First-principles data

Q: What does DFT (LDA) give for TiTa<sub>2</sub>Si<sub>6</sub> [C222, No. 21]?
A: The unit cell volume (Z = 2) is 251.4 Å³.

Task: estimate the DFT (r2SCAN) result for zircon ScVO<sub>4</sub>.
Answer: cell volume (Z = 4) 281.2 Å³